Task: estimate the r²SCAN+rVV10 result for triclinic C2H16N4O18P2U2 in P-1.
Answer: nearest neighbours (H–O) 0.97 Å, nearest neighbours (N–H) 1.02 Å, nearest neighbours (H–C) 1.09 Å, nearest neighbours (N–O) 1.21 Å, nearest neighbours (H–P) 1.40 Å and nearest neighbours (P–O) 1.53 Å

Task: estimate the DFT (r2SCAN) result for orthorhombic ordered IrGa0.5Al1.5 in Pmc21.
Answer: mean Bader basin volume (Ir) 29.2 Å³, mean Bader basin volume (Ga) 13.3 Å³ and mean Bader basin volume (Al) 5.7 Å³

Task: estimate the r²SCAN+rVV10 with HSE06 band edges result for a Si atom occupying an Al lattice site (Si(Al)) in orthorhombic Sr3AlP3 in Cmce (remark: further charges may be stable).
Answer: transition level above valence band (+1/0) 1.76 eV and transition level below conduction band (+1/0) 0.03 eV

Q: What does r²SCAN+rVV10 give for SiON glass (38.9 at.% Si, 27.5 at.% O and 33.6 at.% N) (remark: a learned potential made the glass)?
A: The density is 2.82 g/cm³.

Task: estimate the DFT (r2SCAN) result for cubic Fe2CuGe in F-43m.
Answer: density 8.38 g/cm³, energy above competing phases 124 meV/atom, cohesive energy 4.20 eV/atom and states at Fermi level 0.50 per eV per atom

Task: estimate the DFT (r2SCAN) result for tetragonal Y3ScIn4 in P4/mmm.
Answer: bulk modulus 64 GPa

Q: What does r²SCAN+rVV10 give for ZrF4·3H2O in P-1?
A: The elastic constant (C11) is 65.5 GPa, the elastic constant (C12) is 14.3 GPa, the elastic constant (C13) is 34.2 GPa, the elastic constant (C22) is 59.4 GPa, the elastic constant (C23) is 51.7 GPa and the elastic constant (C33) is 101 GPa.

Q: What does r²SCAN with HSE06 band edges give for a Sn vacancy (V(Sn)) in orthorhombic Sr2Sn in Pnma (at the chemical potential limit most favorable to the defect) (remark: further charges may be stable)?
A: The formation energy with Fermi level at valence band top (charge +3) is 0.22 eV, the formation energy with Fermi level at valence band top (charge +2) is -0.09 eV, the formation energy with Fermi level at valence band top (charge +1) is 0.22 eV and the formation energy with Fermi level at valence band top (charge 0) is 0.75 eV.

Q: What does r²SCAN shifted to the HSE06 gap give for PbBiO2At in I4mm?
A: The refractive index at long wavelengths is 2.65, the electronic permittivity is 7.03, the refractive index at 589 nm is 2.94, the birefringence at long wavelengths is 0.151, the birefringence at 589 nm is 0.292 and the onset of direct absorption at 1 per μm is 2.39 eV.

Task: estimate the r²SCAN+rVV10 shifted to the HSE06 gap result for orthorhombic Ba3P2O in Pbam.
Answer: refractive index at 589 nm (along a) 2.95, refractive index at 589 nm (along b) 3.14 and refractive index at 589 nm (along c) 3.08

Q: What does DFT (r2SCAN) give for trigonal LaRh2O6 in P-31m ((10-10) plane strained biaxially by -2.4%)?
A: The volume is 13 Å³ per atom.

Q: What does AM05 give for trigonal YScAg2Ge2 in P3m1?
A: The volume is 19 Å³ per atom.